Calculated properties

HSE06 hybrid DFT predicts that hcp In in P63/mmc has a cell volume of 53.71 Å³ and a number of atoms in the cell of 2.
r2SCAN meta-GGA gives CdMg<sub>2</sub>Sb<sub>2</sub> in P-4m2, tetragonal a cell volume (Z = 1) of 148.8 Å³.
DFT (PBEsol) predicts that SnIn<sub>2</sub>C in P6<sub>3</sub>/mmc, hexagonal has a cell volume (Z = 2) of 156.1 Å³.
r2SCAN meta-GGA predicts that fluorite-type SnO<sub>2</sub> in Fm-3m, cubic has a cell volume (12 atoms) of 130.1 Å³ and a volume per atom of 10.84 Å³.
r2SCAN+D3(BJ) predicts that USb2O6 in C2/m has a cell volume of 266.6 Å³ and a number of formula units Z of 2.
BEEF-vdW predicts that AlLaS<sub>2</sub> in Pm, monoclinic has a cell volume of 90.70 Å³ and a number of formula units Z of 1.
PET-MAD-S 1.6 (machine-learned potential) gives PdPt<sub>2</sub>La<sub>3</sub>Mg<sub>3</sub> in P-62m, hexagonal a cell volume of 213.7 Å³ and a number of atoms in the cell of 9.
r2SCAN+rVV10 gives Sn<sub>2</sub>GeO<sub>4</sub> in P2<sub>1</sub>, monoclinic a cell volume (70 atoms) of 936.6 Å³ and a volume per atom of 13.38 Å³.